## monoclinic CuAg$_{2}$C$_{3}$N$_{3}$SeS$_{2}$ (No. 8)
BLYP+U+D3(BJ) results
remark: doubtful: it includes the strain energy of another functional's geometry
ΔE$_{mix}$ vs. Cm CuAg$_{2}$C$_{3}$N$_{3}$S$_{3}$ and Cm CuAg$_{2}$C$_{3}$N$_{3}$Se$_{3}$: -0.630 meV per atom